The point defect Ir(Pt) in CuAu-type NiPt (substitution level 1/16) was studied in MACE-MPA-0 (machine-learned potential), where its substitution energy equals 0.33 eV.
Within HSE06, the point defect Nb(Ba) in rhombohedral double perovskite Ba2BiTaO6 (substitution level 1/6) is found to have a substitution energy of 3.26 eV.
The point defect Ga(Mg) in chalcopyrite magnesium silicon arsenide (substitution level 1/16) was studied in r²SCAN (remark: doubtful), where its substitution energy equals 1.82 eV.
The point defect Ag(Cu) in Fr2CuF6 (Fm-3m) (substitution level 1/4) was studied in r²SCAN (remark: doubtful: the cells may differ in a second way, such as a distortion that only some of them made, so their differences needn't come from the stated change), where its substitution energy equals 1.38 eV.
Ti substituting for As in Cu3AsS4 (Pmn21) (1 in 4) was studied in LDA (remark: doubtful: it includes the strain energy of another functional's geometry), where its substitution energy equals -3.35 eV.
The point defect Cd(Au) in Au2Cu (I4/mmm) (substitution level 1/18) was studied in LDA (remark: doubtful: it includes the strain energy of another functional's geometry), where its substitution energy equals -0.26 eV.
The point defect Li(Sn) in Cd3SnSe4 (I-42m) (substitution level 1/4) was studied in PBEsol, where its substitution energy equals -2.02 eV.
Within MACE-MPA-0 (machine-learned potential), the point defect Te(Se) (next to 4 Zn) in CdZn7S6Se2 (P1) (substitution level 1/4) is found to have a substitution energy of 0.84 eV.
P substituting for B in AlB2 (P6/mmm) (1 in 48) was studied in optB86b-vdW (remark: doubtful: it includes the strain energy of another functional's geometry), where its substitution energy equals 2.69 eV.
Within r²SCAN+rVV10, the point defect P(Al) in tialite (aluminum titanate) (substitution level 1/12) (remark: doubtful: the cell isn't fully relaxed) is found to have a substitution energy of 5.90 eV.
Al substituting for Zn (site 2 of 2) in Cd2ZnTe3 (P1) (1 in 4) was studied in MACE-MPA-0 (machine-learned potential), where its substitution energy equals 0.59 eV.
The point defect Te(B) in V3B2 (P4/mbm) (substitution level 1/12) was studied in PET-MAD-S 1.6 (machine-learned potential), where its substitution energy equals 5.20 eV.
The point defect S(O) (site 3 of 4) in Y5Ge2O12 (C2/m) (substitution level 1/24) was studied in HSE06, where its substitution energy equals -0.18 eV.
The point defect N(O) (4-fold site) in Ba2Sc2O5 (Cm) (substitution level 1/20) was studied in r²SCAN, where its substitution energy equals 5.43 eV.
The point defect Cu(Pd) in Nb6VPd (I4/mmm) (substitution level 1/4) was studied in MACE-MPA-0 (machine-learned potential), where its substitution energy equals 0.97 eV.
The point defect Nb(Ta) in tantalum dioxyfluoride (TaO2F) (Imma) (substitution level 1/8) was studied in r²SCAN (remark: doubtful), where its substitution energy equals 0.73 eV.